First-principles data

At the HSE level, Fe1 Mn2 Pb1 in No. 216 (remark: not the ground state) shows a conventional cell volume (16 atoms) of 298.9 Å³.